compound & space group & method & Eu(II) luminescence Stokes shift [eV] & energy distance of the 5d state of divalent europium below the bottom of the conduction band [eV] \\
\hline
NaLiMgS2 & P3m1 & r2SCAN+U ΔSCF & 0.20 & 0.52 \\